Compound	Space group	Theory	Remark	Result
HfW2N3	I4/mmm	GGA-PBE	-	unit-cell volume (Z = 2) 132.0 Å³
CaAu(BF4)F6	R-3	r2SCAN+rVV10	-	unit-cell volume (hexagonal axes) 982.8 Å³; number of atoms in the cell 78
RbBa2Pt8	Cm	r²SCAN	-	unit-cell volume (66 atoms) 1350 Å³
CaRu2O6	P-31m	r²SCAN	-	unit-cell volume 112.5 Å³; number of formula units Z 1
AgSbS2	P4mm	GGA-PBEsol	-	unit-cell volume (4 atoms) 84.39 Å³
RbZnBe3F9	P-6c2	r²SCAN	-	unit-cell volume 373.2 Å³; number of formula units Z 2
TaNbNi4Al6	I4/mmm	r2SCAN+rVV10	-	unit-cell volume 317.5 Å³; number of formula units Z 2
Rb2CuZnSiAs3	Pm	r2SCAN+rVV10	-	unit-cell volume (Z = 1) 238.7 Å³; volume per atom 29.84 Å³
Cd4HgS2TeSe2	Cm	Stillinger-Weber (force field)	-	unit-cell volume (20 atoms) 554.1 Å³
CdZn6S7	R3m	GGA-PBEsol	-	unit-cell volume (hexagonal axes, Z = 3) 837.1 Å³
Mo2CuAl5	P-4m2	r²SCAN	-	unit-cell volume 115.1 Å³; number of formula units Z 1
Tl2SeO4	Pnma	GGA-PBE	it relaxed far from the starting structure	unit-cell volume (28 atoms) 600.9 Å³; volume per atom 21.46 Å³
In2NiAu3Sn3	P3m1	vdW-DF-C09	-	unit-cell volume 203.2 Å³; number of atoms in the cell 9
Cu6NbVTe8	P-42m	r2SCAN+rVV10	-	unit-cell volume (16 atoms) 405.4 Å³; volume per atom 25.34 Å³
NiGaAs	F-43m	GGA-PBEsol	-	unit-cell volume 182.6 Å³; number of atoms in the cell 12
KRbTa2O6	C2/m	GGA-PBEsol	-	unit-cell volume 642.9 Å³; number of formula units Z 4; volume per atom 16.07 Å³